Calculated properties

Task: estimate the r2SCAN+rVV10 result for Cd2Cl6KTl (space group C2/c, no. 15).
Answer: E above hull 82 meV atom⁻¹, cohesive energy per atom 2.90 eV per atom, ρ_calc 4.09 g/cc and formation enthalpy with spin-orbit coupling -1.498 eV per atom

Task: estimate the r2SCAN+rVV10 result for AuBr2I3Rb6 (space group C2/m, no. 12).
Answer: E above hull 25 meV atom⁻¹, cohesive energy per atom 2.88 eV per atom, ρ_calc 3.91 g/cc and formation enthalpy with spin-orbit coupling -1.516 eV per atom

Q: What does DFT-r2SCAN give for BiCsLi6O6 (space group R-3m, no. 166)?
A: The E above hull is 0.0 meV atom⁻¹, the cohesive energy per atom is 3.92 eV per atom, the ρ_calc is 5.11 g/cc and the formation enthalpy with spin-orbit coupling is -1.778 eV per atom.

Task: estimate the DFT-r2SCAN result for Ce2CdN2Te2 (space group P42/nmc).
Answer: E above hull 45 meV atom⁻¹, cohesive energy per atom 4.70 eV per atom, ρ_calc 6.80 g/cc and formation enthalpy with spin-orbit coupling -1.400 eV per atom

Task: estimate the r2SCAN+rVV10 result for Cl2CsCuF (space group Fmmm, no. 69).
Answer: E above hull 51 meV atom⁻¹, cohesive energy per atom 3.42 eV per atom and ρ_calc 4.09 g/cc

Task: estimate the DFT-r2SCAN result for stannite-type Cu2GeS4Zn.
Answer: E above hull 0.0 meV atom⁻¹, cohesive energy per atom 3.68 eV per atom and ρ_calc 4.41 g/cc
Measurements on it find a density of 4.354 g/cm³ (stannite, 300 K, X-ray).

Task: estimate the r2SCAN+rVV10 result for Fe(C4H4N8)(SCN)2·2H2O (space group P-1, no. 2).
Answer: E above hull 336 meV atom⁻¹, cohesive energy per atom 4.52 eV per atom and ρ_calc 1.95 g/cc

Task: estimate the r2SCAN+rVV10 result for half-Heusler BiPtYb.
Answer: E above hull 0.0 meV atom⁻¹, cohesive energy per atom 4.59 eV per atom, ρ_calc 12.91 g/cc and formation enthalpy with spin-orbit coupling -0.933 eV per atom

Task: estimate the DFT-r2SCAN result for H5Mg2Rh (space group P4/nmm, no. 129).
Answer: E above hull 0.0 meV atom⁻¹, cohesive energy per atom 2.95 eV per atom and ρ_calc 3.65 g/cc

Task: estimate the DFT-r2SCAN result for K2NpO6Ta (space group Fm-3m, no. 225).
Answer: E above hull 33 meV atom⁻¹, cohesive energy per atom 6.04 eV per atom, ρ_calc 6.94 g/cc and formation enthalpy with spin-orbit coupling -2.952 eV per atom

Q: What does DFT-r2SCAN give for AlB4H16K (space group Fddd, no. 70)?
A: The E above hull is 0.0 meV atom⁻¹, the cohesive energy per atom is 3.25 eV per atom and the ρ_calc is 0.96 g/cc.

Task: estimate the r2SCAN+rVV10 result for Br6Na2NpRb (space group R3, no. 146).
Answer: E above hull 56 meV atom⁻¹, cohesive energy per atom 3.55 eV per atom, ρ_calc 4.17 g/cc and formation enthalpy with spin-orbit coupling -1.837 eV per atom